DFT results

crystal & functional & remark & Cahill-Pohl lower limit to the thermal conductivity at room temperature [W m-1 K-1] & high-T Cahill-Watson-Pohl minimum thermal conductivity [W m-1 K-1] & longitudinal sound velocity [km/s] & transverse sound speed c$_{T}$ [km/s] \\
\hline
amorphous Al$_{0.66}$Zr$_{0.34}$O$_{1.67}$ & r2SCAN+rVV10 & a learned potential made the glass & 1.3 & 1.5 & 6.83 & 3.65 \\
amorphous Ge$_{31}$Se$_{19}$Te$_{50}$ & r2SCAN+rVV10 & a learned potential made the glass; its conductivities tend to be high & 0.25 & 0.25 & 2.22 & 1.22 \\